DFT results

Q: What does band alignment in G0W0 (on r²SCAN's bands) give for the Mg2ZnO3(1 1 0) surface in Cmc21?
A: The surface ionisation energy by G0W0 is 7.95 eV and the surface electron affinity by G0W0 at the most stable face is 2.60 eV.